Formula  Symmetry  Case  Functional  Result
Ir₇Cd  Fm3̄m, #225  constrained to the Ir₇Ga lattice  GFN1-xTB (tight binding)  shear modulus (Hill average) 129.2 GPa; Young's modulus (Hill average) 334.0 GPa; elastic constant C11 379.5 GPa; elastic constant C12 213.8 GPa; elastic constant C44 173.9 GPa; Poisson's ratio (Hill average) 0.293
zinc oxide  Pm3̄n, #223  -  DFT-r2SCAN  electrons per atom (filled shells, Zn 3d) 9.9; band centre from the valence band top (filled shells, Zn 3d) -4.64 eV; electrons per atom (filled shells, O 2p) 5.4; band centre from the valence band top (filled shells, O 2p) -3.01 eV
SrScAsH₂  Cmcm, #63  temperature: 300 K  DFT-r2SCAN  lattice thermal conductivity within one 100 nm grain (a) 9.9 W/(m K); lattice thermal conductivity within one 100 nm grain (b) 4.3 W/(m K); lattice thermal conductivity within one 100 nm grain (c) 7.6 W/(m K)
Ti2TaMoCu2  P21/m  2 + 2 superlattice  DFT-PBEsol  volume 14.7 Å³/atom
CaCoO3  P21/m  -  DFT-HSE06  sizes of the largest moments within atomic spheres (Co) 0.96 μB
C9H6CoN8O2  C2  -  r²SCAN+rVV10  exfoliation energy 30.5 meV/Å²; exfoliation energy 41 meV/atom; layer ionisation energy 5.08 eV; layer electron affinity 3.52 eV; layer thickness between outermost nuclei 10.40 Å
TiNbWZn  P4mm, #99  -  DFT-r2SCAN  permittivity at 633 nm (ε1) 2.6; permittivity at 633 nm (ε2) 25
FeGeSi30  P1  interstitial Cu  the study of a defect (r²SCAN, against HSE06's band edges)  defect's formation energy in mid-gap, under the growth that favours it 0.88 eV; interstitial's formation energy in mid-gap, from its element 0.77 eV
Mn2CoGe  F-43m  -1% biaxial strain in the (001) plane  DFT-HSE06  calculated band gap 0.00 eV
CaPtP₂  P2/m, #10  -  DFT-r2SCAN  states at the Fermi level 0.081 per eV per atom
Sc₆WO₁₂  R3̄, #148  antisite scandium on the tungsten sublattice (Sc_W)  r²SCAN with HSE06 band edges  transition level above valence band (+1/0) 1.05 eV; transition level below conduction band (+1/0) 3.61 eV
MgCd4Se5  R3m  electrons  HSE06 + spin-orbit coupling  Seebeck coefficient at 300 K (doping 1e+18 per cm³) -238 μV/K; Seebeck coefficient at 300 K (doping 1e+19 per cm³) -85 μV/K; Seebeck coefficient at 300 K (doping 1e+20 per cm³) -21 μV/K